Calculated properties

Q: What does r²SCAN give for LaMnNiSi2 (space group P4/nmm)?
A: The max. atomic moment is 3.60 Bohr magnetons, the magnetization is 0.00 T, the modulus of the electron spin polarization P(E_F) is 0.00 % and the ferromagnetic stabilization energy relative to the lowest competing magnetic order is -198 meV per magnetic atom.